formula, symmetry, theory, unit cell volume (12 atoms) [Å³], volume per atom [Å³]
C14 Os2Y, P63/mmc, "MACE-MPA-0 (a learned potential that was trained on PBE), at its own relaxed structure and not DFT's", 218.2, 18.18